{"compound": "GeCSi10", "space_group": "#8", "method": "GFN1-xTB (tight binding)", "volume of the unit cell [Å³]": 489.1, "number of atoms in the cell": 24, "volume per atom [Å³]": 20.38}
{"compound": "GaLiSSe", "space_group": "#164", "method": "PBE+D3(BJ)", "remark": "doubtful: the cell's symmetry or starting geometry may have kept it from a lower structure", "conventional cell volume (8 atoms) [Å³]": 169.5}
{"compound": "L12 Au3Ag", "space_group": "#221", "method": "DFT-r2SCAN", "unit cell volume [Å³]": 69.76, "number of formula units Z": 1}
{"compound": "MoLa7Rb24Sb16O48", "space_group": "#164", "method": "DFT-r2SCAN", "cell volume [Å³]": 2028, "number of formula units Z": 1, "volume per atom [Å³]": 21.13}